Computed values

magnesium nickel carbide MgNi3C (space group Pm-3m) / r²SCANh / total spin moment: 0.87 μB per formula unit
Nb3Tc2 intermetallic (space group P4/mmm) / r²SCAN / total spin moment: 0.00 μB per formula unit
CaMg3Ag2 intermetallic (space group P6/mmm) / r²SCAN / total spin moment: 0.00 μB per formula unit
Pt3Bi intermetallic (space group Pm-3m) / PBE / total spin moment: 0.00 μB per formula unit
Pd5InTe2 (space group I4/mmm) / r²SCAN / total spin moment: 0.00 μB per formula unit
niobium carbide Nb8C (space group Pmn21) / r²SCAN / total spin moment: 0.00 μB per formula unit
francium vanadium bromide FrV2Br6 (space group C2/m) / r²SCAN+U+rVV10 / total spin moment: 5.00 μB per formula unit
copper zinc vanadium oxide CuZnV2O6 (space group P1) / r²SCAN+U / total spin moment: 1.0 μB per formula unit
Fe7Co intermetallic (space group Im-3m) / PBEsol / total spin moment: 17.83 μB per formula unit
KCuCl2F (space group I4/mcm) / r²SCAN+U / total spin moment: 0.00 μB per formula unit
SrAuIn3 (space group I4mm) / r²SCAN / total spin moment: 0.00 μB per formula unit
Hg2GeSe4 (space group I-4) / r²SCAN / total spin moment: 0.00 μB per formula unit